Calculated properties

At the DFT (r2SCAN) level, Nb3ReW (space group Cmcm) shows a formation energy of -0.2 eV per atom. At the DFT (r2SCAN) level, Fe2SiTi (space group Fm-3m) shows a formation energy of -0.5 eV per atom. According to DFT (r2SCAN), C5Ta4V5W (space group P3m1) has a formation energy of -0.6 eV per atom. According to DFT (r2SCAN), Hf3Mn2Rh (space group P4/mmm) has a formation energy of -0.3 eV per atom. At the r2SCAN+rVV10 level, CdCl6Sn2 (space group C2/m) shows a formation energy of -1.3 eV per atom. According to DFT (PBE), Na2Ti3O7 (disodium trititanate) (space group P2_1/m) has a formation energy of -2.8 eV per atom. When it is measured, the formation enthalpy is -3479.8 kJ/mol (monoclinic, 298.15 K). At the PET-MAD-S 1.6 (machine-learned potential) level, LiZrIn6 (space group P4/mmm) shows a formation energy of -0.3 eV per atom. At the r2SCAN+rVV10 level, C10H12CdN2O8S2 (space group P2_1/c) shows a formation energy of -0.5 eV per atom. According to r2SCAN+SOC, B4Mo3V (space group P-1) (remark: doubtful: it includes the strain energy of another functional's geometry) has a formation energy of -0.6 eV per atom. According to DFT (r2SCAN), Ti2SnO6 (space group P42/mnm) has a formation energy of -2.8 eV per atom. At the DFT (r2SCAN) level, TiW2B2 (space group P4/mbm) shows a formation energy of -0.6 eV per atom. At the DFT (r2SCAN) level, Al3PtY3 (space group C2/m) shows a formation energy of -0.8 eV per atom. At the r2SCAN+rVV10 level, ScSn2Bi3 (space group Pbam) shows a formation energy of -0.2 eV per atom. At the hybrid DFT (HSE06) level, La4Ag2PbGa (space group R-3m) (remark: doubtful: it includes the strain energy of another functional's geometry) shows a formation energy of -0.5 eV per atom. At the optB86b-vdW level, Bi3InSe3Te3 (space group R3m) (remark: doubtful: it includes the strain energy of another functional's geometry) shows a formation energy of -0.3 eV per atom. According to r2SCAN+U, CoF4Fr (space group P-1) has a formation energy of -2.5 eV per atom. At the DFT (r2SCAN) level, Ca6OSn2 (space group P-3m1) shows a formation energy of -1.2 eV per atom. According to hybrid DFT (HSE06), EuHgPb (space group P6_3mc) has a formation energy of -0.6 eV per atom. At the AM05 level, LiPd4Sb3Sr2 (space group P-4m2) (remark: doubtful: it includes the strain energy of another functional's geometry) shows a formation energy of -0.8 eV per atom. At the DFT (r2SCAN) level, Ca3ErPd4 (space group P4/mmm) shows a formation energy of -0.8 eV per atom. At the DFT (r2SCAN) level, Ga2NiV (space group P4/mmm) shows a formation energy of -0.3 eV per atom. According to DFT (PBEsol), Cd2HgMg2S4Se (space group C2) (C2 order with 56% unlike pairs) has a formation energy of -0.8 eV per atom. According to DFT (PBEsol), AgHfTi (space group P4/nmm) has a formation energy of -0.1 eV per atom. According to hybrid DFT (HSE06), Pb2RuBiO6 (space group Fm-3m) has a formation energy of -0.9 eV per atom. According to DFT (r2SCAN), Nb4Pd9Pt3 (space group Cm) has a formation energy of -0.5 eV per atom. At the r2SCAN+rVV10 level, Sr2ZrHfO6 (space group P21/c) (remark: doubtful: it includes the strain energy of another functional's geometry) shows a formation energy of -3.8 eV per atom. According to WC, CrPd9Sc2 (space group P4/mmm) (remark: doubtful: it includes the strain energy of another functional's geometry) has a formation energy of -0.6 eV per atom. According to DFT (r2SCAN), C3PY5 (space group Cmcm) has a formation energy of -0.8 eV per atom. At the hybrid DFT (HSE06) level, BaTe4Y2 (space group Pnma) shows a formation energy of -1.8 eV per atom. At the DFT (r2SCAN) level, CuNi2Ti3 (space group P-3m1) shows a formation energy of -0.3 eV per atom. At the r2SCAN+rVV10 level, C16H13BrN2O4S (space group P-1) shows a formation energy of -0.2 eV per atom. According to DFT (r2SCAN), In2S4Sc (space group Imma) has a formation energy of -1.2 eV per atom.